MnCu2Nb2O8 (C2/c); PBE+U; unit cell volume (52 atoms) 627.1 Å³; volume per atom 12.06 Å³
ZnB2GeO6 (R-3); PBEsol; unit cell volume (hexagonal axes, Z = 3) 263.0 Å³; volume per atom 8.766 Å³